First-principles data

LiPd(10-10) [P-6m2] on a BeTe(110) [F-43m] substrate by r²SCAN+rVV10 with HSE06 band edges (remark: this method failed a lab check: a barrier's change between two metals on one substrate) => electron injection barrier 1.64 eV, hole injection barrier 0.75 eV
Sc2Fe [I4/mcm, #140], nonmagnetic calculation by r2SCAN => volume per atom 18.4 Å3/atom